Calculations on Ru₂Sc₃Si (No. 123) with GGA-PBEsol yield a softest optical mode frequency at q = 0 (negative if unstable) of 123.3 cm⁻¹, a ρ_ab (phonon-limited, 300 K) of 6.360 micro-ohm cm, a c-axis electron-phonon resistivity at 300 K of 20.28 micro-ohm cm, an electron-phonon coupling constant λ of 0.213 and an electronic mean free path ℓ at 300 K of 18.99 nm.